Within LDA, HfAg5 [P4/mmm] is found to have a volume of the unit cell of 100.2 Å³ and a number of atoms in the cell of 6.

Sr$_2$PdS$_3$ [Immm] was studied in SevenNet-l3i5 (machine-learned potential), where its unit cell volume equals 295.7 Å³ and its number of atoms in the cell equals 12.

Within PBE+D3(BJ), WHfS$_3$Se [P3m1] is found to have a unit-cell volume of 119.0 Å³ and a number of atoms in the cell of 6.

Within PBEsol, AuAg3 [P63/mmc] is found to have a unit cell volume (8 atoms) of 133.9 Å³.

Within r2SCAN+rVV10, Zr$_2$PS$_2$ [R$\bar{3}$m] is found to have a cell volume (hexagonal axes, Z = 3) of 314.5 Å³.

Within HSE06+D3, BaCu$_2$Te$_2$ [Pnma] is found to have a conventional cell volume of 487.6 Å³ and a number of formula units Z of 4.

ordered Ge$_{0.25}$Si$_{0.75}$ [Pmm2] was studied in PET-OMAD-S (machine-learned potential), where its unit cell volume equals 247.4 Å³ and its number of atoms in the cell equals 12.

Within rigid-ion Morse (force field), ilmenite-type nickel titanate is found to have a volume of the conventional unit cell (hexagonal axes, Z = 6) of 311.8 Å³.

Y$_4$Nb$_3$O$_{12}$(AsO$_4$) [C2] was studied in r2SCAN+rVV10, where its cell volume V (Z = 2) equals 581.8 Å³ and its volume per atom equals 12.12 Å³.

Within r2SCAN+rVV10, Ni$_2$SbTe$_2$ [P6$_3$/mmc] is found to have a conventional cell volume of 208.3 Å³ and a number of atoms in the cell of 10.

Within r2SCAN, Hf6NO [R-3] is found to have a cell volume (hexagonal axes) of 413.9 Å³ and a number of formula units Z of 3.

Within SevenNet-0 (machine-learned potential), Ruddlesden–Popper Li$_2$SrNb$_2$O$_7$ [I4/mmm] is found to have a cell volume (24 atoms) of 297.3 Å³.

Within r2SCAN, LiSCN [Pnma] is found to have a unit cell volume of 241.3 Å³ and a number of formula units Z of 4.

Within PBEsol, calcium hexafluoroplumbate (CaPbF$_6$) [Fm$\bar{3}$m] is found to have a unit cell volume of 641.3 Å³, a number of atoms in the cell of 32 and a volume per atom of 20.04 Å³.

Within PBE, beryllium (Be) [P6$_3$/mmc] is found to have a volume of the unit cell of 15.84 Å³, a number of atoms in the cell of 2 and a volume per atom of 7.918 Å³.

rhombohedral antimony [R$\bar{3}$m] was studied in PBEsol, where its unit cell volume (hexagonal axes, 6 atoms) equals 179.2 Å³.

Within r2SCAN, Ti$_2$Nb$_2$GaC$_3$ [P6$_3$/mmc] is found to have a unit-cell volume (16 atoms) of 198.9 Å³.

ZrWO$_4$ [Pc] was studied in PET-OMat-S (machine-learned potential), where its cell volume (12 atoms) equals 142.0 Å³.

Within r2SCAN+U, CsTl$_2$CeBr$_6$ [P2$_1$/c] is found to have a unit cell volume of 822.4 Å³ and a number of formula units Z of 2.

Li$_3$B$_3$N$_4$ [Pbcm] was studied in r2SCANh, where its volume of the unit cell (Z = 4) equals 335.6 Å³.

Sr2CdO3 [Imm2] was studied in PBEsol, where its unit-cell volume equals 186.2 Å³ and its number of atoms in the cell equals 12.

AlGeSbO$_6$ [P312] was studied in r2SCAN, where its unit cell volume equals 88.65 Å³ and its number of atoms in the cell equals 9.

Within PBEsol0, Mg$_2$ZnO$_3$ [I4/mmm] is found to have a volume of the unit cell (12 atoms) of 110.9 Å³.

Within rMS-RPBEl, Li$_3$Lu$_2$ScTe$_6$ [P$\bar{3}$1m] is found to have a volume of the unit cell of 331.8 Å³ and a number of formula units Z of 1.

Within PET-OMat-S (machine-learned potential), BaBe$_2$NiB$_2$O$_6$F$_2$ [P$\bar{3}$] is found to have a volume of the conventional unit cell of 145.8 Å³ and a number of formula units Z of 1.

Ge$_2$Sb$_2$Se$_5$ [Cm] was studied in PET-OMAD-S (machine-learned potential), where its cell volume (Z = 2) equals 453.1 Å³.

Within r2SCAN, Nb$_3$Mo$_3$PbGe [R3] is found to have a cell volume (hexagonal axes) of 408.1 Å³ and a number of formula units Z of 3.

Within HSE06, VPtGe [P2$_1$/m] is found to have a unit cell volume (6 atoms) of 85.80 Å³.

Within PBEsol, In$_2$Al$_4$NSb$_5$ [P3m1] is found to have a unit cell volume (12 atoms) of 331.3 Å³.

Hf$_4$CB$_3$ [P4/mmm] was studied in PBEsol, where its volume of the unit cell (8 atoms) equals 106.3 Å³ and its volume per atom equals 13.29 Å³.

terbium oxyhydroxide (TbO(OH)) [P$\bar{4}$2$_1$m] was studied in r2SCAN, where its unit-cell volume equals 170.2 Å³ and its number of formula units Z equals 4.

germanium carbide (GeC) [P6$_3$/mmc] was studied in rev-vdW-DF2, where its conventional cell volume equals 65.05 Å³ and its number of atoms in the cell equals 4.